When a (10-10)-oriented LaRhSn surface [P-62m] (thickness t = 6.4 Å) is calculated with r²SCAN, the surface energy is 1.10 J/m2.

We ran r²SCAN+rVV10 on Cr3MoSe8 [Pm] (temp. 600 K) (remark: metallic, and in good metals electrons carry most of the heat; the lattice part leaves out scattering by electrons, so may be too high) and found that its lattice thermal conductivity is 10 W/(m K), its isotopically pure lattice thermal conductivity is 10 W/(m K), its lattice thermal conductivity in 100 nm grains is 6.7 W/(m K), its lattice thermal diffusivity is 5.1 mm²/s, its isochoric heat capacity is 2.00 MJ/(m³ K) and its heat capacity weighted anharmonic linewidth percent of frequency is 1.4.